With r2SCAN+rVV10, we obtain for cesium calcium chloride (CsCaCl$_{3}$) [Cmcm] a density of 3.06 g/cm³, an energy above competing phases of 29 meV/atom and a cohesive energy of 4.05 eV/atom. As measured, CsCaCl3 (Pm-3m) has a density of 2.9 g/cm³.